HSE06 run on stannite-type Cu2CdSnTe4, In_Cd defect finished: transition level above valence band (+1/0) = 0.69 eV, transition level below conduction band (+1/0) = 0.02 eV
SevenNet-0 (machine-learned potential) run on Zn2PbO4 (Cmmm) finished: volume = 13.2 Å³ per atom
r2SCAN run on Ti3W (P21/m) finished: nearest neighbours (W–W) = 2.67 Å, nearest neighbours (Ti–W) = 2.71 Å
SOGGA run on rhombohedral Ba2CoB2O6 (#166) finished: magnetic moment = 0.27 μB per atom